Simulation summary

Crystal  Symmetry  Method  Density of states at the Fermi energy including spin-orbit interaction [per eV per atom]
Ba7SbSe5  Cmcm  r²SCAN+rVV10  0.12